Calculated properties

[r2SCAN] Zr4NbC5 (I4/mmm): mean interband ε2 from 800 to 2500 nm = 12